- Ga2InSe4 (space group P-42m, No. 111): r²SCAN+rVV10 (remark: elastically unstable) elastic modulus c11 39.8 GPa, elastic modulus c12 39.5 GPa, elastic modulus c13 32.1 GPa, elastic modulus c33 23.7 GPa, elastic modulus c44 -3.7 GPa, elastic modulus c66 2.8 GPa